Computed values

r²SCAN+U predicts that MnGeO4 [Cmmm] (at 600 K) has a lattice contribution to the thermal conductivity of 20 W/m-K, a lattice contribution to thermal conductivity in the isotopically pure limit of 20 W/m-K, a lattice thermal conductivity of a polycrystal with 100 nm grains of 14 W/m-K, a lattice thermal diffusivity of 5.1 mm²/s, a ρc_v of 3.99 MJ/(m³ K) and a heat-capacity-weighted mean anharmonic linewidth relative to frequency (%) of 1.9.
r²SCAN+rVV10 predicts that Cs2SeBr4Cl2 [I4/mmm] (at 300 K) has a lattice contribution to the thermal conductivity of 0.66 W/m-K, a lattice contribution to thermal conductivity in the isotopically pure limit of 0.69 W/m-K, a lattice thermal conductivity of a polycrystal with 100 nm grains of 0.60 W/m-K, a lattice thermal diffusivity of 0.53 mm²/s, a ρc_v of 1.24 MJ/(m³ K) and a heat-capacity-weighted mean anharmonic linewidth relative to frequency (%) of 4.3.
r2SCAN gives CaCuAs [P6_3/mmc] (at 300 K) a lattice thermal conductivity along the a axis of 6.5 W/m-K, a lattice thermal conductivity along the b axis of 6.5 W/m-K and a c-axis lattice thermal conductivity of 3.4 W/m-K.
r²SCAN+rVV10 gives TiSnS3 [Pnma] (at 300 K) a lattice contribution to the thermal conductivity of 1.5 W/m-K, a lattice contribution to thermal conductivity in the isotopically pure limit of 1.5 W/m-K, a lattice thermal conductivity of a polycrystal with 100 nm grains of 1.2 W/m-K, a lattice thermal diffusivity of 0.83 mm²/s, a ρc_v of 1.76 MJ/(m³ K) and a heat-capacity-weighted mean anharmonic linewidth relative to frequency (%) of 6.9.
r²SCAN+U predicts that low-temperature tetragonal Pr2NiO4 (at 300 K) has a lattice contribution to the thermal conductivity of 3.5 W/m-K, a lattice contribution to thermal conductivity in the isotopically pure limit of 3.5 W/m-K, a lattice thermal conductivity of a polycrystal with 100 nm grains of 2.8 W/m-K, a lattice thermal diffusivity of 1.3 mm²/s, a ρc_v of 2.58 MJ/(m³ K) and a heat-capacity-weighted mean anharmonic linewidth relative to frequency (%) of 4.4.
r²SCAN+rVV10 gives Se2S [C2] (at 600 K) a lattice contribution to the thermal conductivity of 0.91 W/m-K, a lattice contribution to thermal conductivity in the isotopically pure limit of 0.92 W/m-K, a lattice thermal conductivity of a polycrystal with 100 nm grains of 0.82 W/m-K, a lattice thermal diffusivity of 0.59 mm²/s, a ρc_v of 1.56 MJ/(m³ K) and a heat-capacity-weighted mean anharmonic linewidth relative to frequency (%) of 7.5.
r2SCAN gives HfTi2Ni4Sb4 [I-42m] (at 300 K) a lattice contribution to the thermal conductivity of 8.9 W/m-K, a lattice contribution to thermal conductivity in the isotopically pure limit of 9.0 W/m-K, a lattice thermal conductivity of a polycrystal with 100 nm grains of 4.6 W/m-K, a lattice thermal diffusivity of 4.3 mm²/s, a ρc_v of 2.05 MJ/(m³ K) and a heat-capacity-weighted mean anharmonic linewidth relative to frequency (%) of 0.55.
r2SCAN predicts that NaBa3TaO6 [R-3c] (at 300 K) has a lattice thermal conductivity along the a axis of 3.4 W/m-K, a lattice thermal conductivity along the b axis of 3.4 W/m-K and a c-axis lattice thermal conductivity of 3.7 W/m-K.
r²SCAN+U gives SrMn4O8 [C2/m] (at 300 K) a lattice contribution to the thermal conductivity of 11 W/m-K, a lattice contribution to thermal conductivity in the isotopically pure limit of 11 W/m-K, a lattice thermal conductivity of a polycrystal with 100 nm grains of 8.0 W/m-K, a lattice thermal diffusivity of 5.0 mm²/s, a ρc_v of 2.19 MJ/(m³ K) and a heat-capacity-weighted mean anharmonic linewidth relative to frequency (%) of 1.2.
r2SCAN predicts that Ag3SnP7 [P2_1/m] (at 600 K) has a lattice contribution to the thermal conductivity of 1.4 W/m-K, a lattice contribution to thermal conductivity in the isotopically pure limit of 1.4 W/m-K, a lattice thermal conductivity of a polycrystal with 100 nm grains of 0.99 W/m-K, a lattice thermal diffusivity of 0.70 mm²/s, a ρc_v of 1.99 MJ/(m³ K) and a heat-capacity-weighted mean anharmonic linewidth relative to frequency (%) of 4.0.
r2SCAN gives Rb3TlIn2O6 [C2/m] (at 600 K) a lattice thermal conductivity along the a axis of 2.5 W/m-K, a lattice thermal conductivity along the b axis of 2.4 W/m-K and a c-axis lattice thermal conductivity of 2.0 W/m-K.
r²SCAN+U predicts that BiCoRuO6 [P312] (at 300 K) (remark: metallic, and in good metals electrons carry most of the heat; the lattice part leaves out scattering by electrons, so may be too high) has a lattice thermal conductivity along the a axis of 5.3 W/m-K, a lattice thermal conductivity along the b axis of 5.3 W/m-K and a c-axis lattice thermal conductivity of 4.0 W/m-K.